Calculated properties

- Ta<sub>2</sub>MoB<sub>4</sub> (space group Immm, No. 71): r2SCAN+SOC unit cell volume 141.6 Å³, number of formula units Z 2, volume per atom 10.11 Å³
- potassium lanthanum fluoride (space group I4<sub>1</sub>/amd, No. 141): r²SCAN unit cell volume (24 atoms) 407.0 Å³, volume per atom 16.96 Å³
- Sr<sub>2</sub>Pd<sub>3</sub>Ga<sub>9</sub> (space group C2/c, No. 15): r²SCAN unit cell volume (Z = 4) 1011 Å³, volume per atom 18.06 Å³
- Ca2Pt2Li (space group Immm): GGA-PBEsol unit cell volume (Z = 2) 202.9 Å³, volume per atom 20.29 Å³
- VN (space group P4/nmm): rSCAN unit cell volume 34.57 Å³, number of formula units Z 2, volume per atom 8.642 Å³
- Ba<sub>2</sub>AgSb (space group Fm-3m, No. 225): TPSS unit cell volume 580.0 Å³, number of atoms in the cell 16, volume per atom 36.25 Å³
- Cd<sub>3</sub>HgS<sub>4</sub> (space group R-3m, No. 166): r²SCAN unit cell volume (hexagonal axes) 494.0 Å³, number of formula units Z 3
- NdPtGa<sub>3</sub> (space group I-4m2, No. 119): r²SCAN unit cell volume 189.0 Å³, number of atoms in the cell 10
- Pt2Si (space group I4/mmm): rev-vdW-DF2 unit cell volume (6 atoms) 94.62 Å³
- Pt<sub>2</sub>B (space group P6<sub>3</sub>/mmc, No. 194): r2SCAN+SOC unit cell volume (6 atoms) 76.49 Å³
- Li<sub>2</sub>MoNF<sub>5</sub> (space group P-1, No. 2): r²SCAN unit cell volume (18 atoms) 234.5 Å³, volume per atom 13.03 Å³
- MnFe<sub>6</sub> (space group C2/m, No. 12): PET-OMat-S (machine-learned potential) unit cell volume 158.3 Å³, number of formula units Z 2
- c-boron nitride: CHGNet 0.3.0 (machine-learned potential) unit cell volume 47.53 Å³, number of formula units Z 4
- NbIrSi (space group Pnma, No. 62): HSE unit cell volume (12 atoms) 175.5 Å³, volume per atom 14.62 Å³
- Rh<sub>5</sub>Ge<sub>2</sub>Si (space group Pbam, No. 55): r²SCAN unit cell volume (Z = 2) 221.0 Å³
- Al<sub>2</sub>B<sub>3</sub>N<sub>5</sub> (space group Imm2, No. 44): PET-OMat-S+D3(BJ) (machine-learned potential) unit cell volume (Z = 2) 151.1 Å³
- Sc<sub>2</sub>AsS (space group P6<sub>3</sub>/mmc, No. 194): r²SCAN unit cell volume 155.3 Å³, number of formula units Z 2
- yttrium disilicate (space group C2, No. 5): GGA-PBEsol unit cell volume (88 atoms) 1082 Å³
- Zr<sub>2</sub>GaN (space group P6<sub>3</sub>/mmc, No. 194): HSE unit cell volume (Z = 2) 127.9 Å³
- InGa<sub>3</sub>S<sub>4</sub> (space group P3m1, No. 156): r2SCAN+rVV10 unit cell volume (8 atoms) 181.2 Å³, volume per atom 22.65 Å³
- BaLu<sub>2</sub>As<sub>2</sub> (space group I4/mmm, No. 139): r2SCAN+SOC unit cell volume (10 atoms) 291.1 Å³
- MnCrAlB<sub>2</sub> (space group C2/m, No. 12): GGA-PBEsol unit cell volume 180.2 Å³, number of atoms in the cell 20, volume per atom 9.012 Å³
- wurtzite indium phosphide: GFN1-xTB (tight binding) unit cell volume 106.8 Å³, number of formula units Z 2
- Na2FeO3 (space group Cc): r2SCAN+U unit cell volume 276.5 Å³, number of formula units Z 4, volume per atom 11.52 Å³
- hcp aluminum (space group P6<sub>3</sub>/mmc, No. 194): GGA-PBEsol unit cell volume 32.63 Å³, number of atoms in the cell 2, volume per atom 16.31 Å³
- SrMn<sub>3</sub>O<sub>4</sub> (space group Cmmm, No. 65): r2SCAN+rVV10 unit cell volume 213.9 Å³, number of formula units Z 2, volume per atom 13.37 Å³
- Sc<sub>3</sub>Ga (space group Pm-3m, No. 221): r2SCAN+SOC unit cell volume (4 atoms) 83.79 Å³
- lanthanum oxyfluoride (space group P4/nmm, No. 129): MACE-MPA-0 (machine-learned potential) unit cell volume 86.39 Å³, number of atoms in the cell 6
- KCrVF<sub>6</sub> (space group I-4m2, No. 119): r2SCAN+U unit cell volume 264.2 Å³, number of formula units Z 2
- Nb<sub>2</sub>S<sub>5</sub> (space group C2/c, No. 15): r²SCAN unit cell volume (Z = 4) 576.1 Å³, volume per atom 20.58 Å³
- VReCo2Si2 (space group Imm2): r²SCAN unit cell volume 137.5 Å³, number of formula units Z 2, volume per atom 11.46 Å³
- Tl<sub>3</sub>Al<sub>3</sub>P<sub>3</sub>SbAs<sub>2</sub> (space group P31m, No. 157): GGA-PBEsol unit cell volume (Z = 1) 310.8 Å³